Simulation summary

rhombohedral aluminium carbide (R-3m) by GGA-PBEsol → lowest Γ-point phonon frequency excluding acoustic modes (imaginary reported as negative) 167.9 cm^-1
CaYO(BO3) (Pnma), at 600 K by r²SCAN → percentage ratio of third-order to harmonic forces under classical thermal sampling 19, percent of heat-carrying phonon scattering due to four-phonon processes 19, off-diagonal contribution to lattice thermal conductivity in percent 21
La7Ti8O24 (R32), (21-31) surface by r²SCAN → surface energy σ 1.32 J m⁻²
P4/mmm K2PtCl4(111) on P4/nmm CaHBr(001) by r²SCAN+rVV10 with HSE06 band edges → hole barrier from K2PtCl4 into CaHBr 0.767 eV, electron barrier from CaHBr into K2PtCl4 -1.32 eV